First-principles data

formula, space group, system, theory, result, measured
zirconium chloride (ZrCl3), "Pnna, No. 52", -, r²SCAN+rVV10, energy of formation -2.08 eV per atom, "ZrCl3 (phase not stated): formation enthalpy -179 kcal/mol (single crystal, 298.15 K)"
Ru-Ni-Al compound RuNiAl2, "P4/mmm, No. 123", -, PET-OMat-S (machine-learned potential), volume 12.9 Å³ per atom, -
francium calcium iodide (FrCaI3), "Pnma, No. 62", -, r²SCAN+rVV10, energy of formation -1.82 eV per atom, -
Ra2YBiO6, Fm-3m, -, r²SCAN, density 8.58 g/cm³; energy above competing phases -120 meV/atom; cohesive energy 5.25 eV/atom, -
hafnium tantalum aluminum carbide (HfTaAl3C4), "P-6m2, No. 187", -, PBE, density 7.80 g/cm³; energy above competing phases 38 meV/atom; cohesive energy 6.62 eV/atom; states at Fermi level 0.14 per eV per atom, -
rubidium nitride (RbN3), "R-3m, No. 166", -, PBEsol, lowest optical phonon at the zone centre (negative if imaginary) 115.8 cm⁻¹; mean electronic relative permittivity 2.237; long-wavelength refractive index (mean over directions) 1.496; birefringence (extraordinary less ordinary index) 0.368, -
Zn3Si2S7, P1, metal: Li, r²SCAN, reduction limit against Li 2.01 V; capacity for Li of the first step of reduction 150 mAh/g, -
barium ruthenium boride (BaRu4B4), "P42/n, No. 86", (110) facet, PBE, surface energy 1.44 J/m², -